Calculated properties

| Crystal | Space group | System | Method | E_f(ionized donor, E_F = E_CBM) [eV] |
|---|---|---|---|---|
| Cd4Se3S | #215 | substitutional Br on the Se site | derived from HSE06, and from a hydrogen-like model (on r²SCAN's band mass), and from the study of a defect (r²SCAN, against HSE06's band edges) | 0.42 |